DFT results

When electrons in Rb3AlO3 [C2/m] is calculated with HSE06+SOC, the largest ratio of power factor to scattering time at 300 K is 2.6 ×10¹⁰ W/(m K² s), the largest ratio of power factor to scattering time at 600 K is 7.2 ×10¹⁰ W/(m K² s) and the largest ratio of power factor to scattering time at 900 K is 13 ×10¹⁰ W/(m K² s).
We ran r2SCAN+rVV10 on the WB(001)/LaZn5(10-10) interface and found that its work per unit area to separate the interface into two free surfaces is 2.82 J/m2, its minimum distance across the interface d_min is 2.31 Å and its interfacial contact potential is 1.56 eV.